DFT results

Task: estimate the HSE06 hybrid DFT result for the (N_i–S_Si) defect complex in Si-I (remark: shallow levels aren't counted).
Answer: highest stable charge state 1 e and lower limit of the stable charge-state range 0 e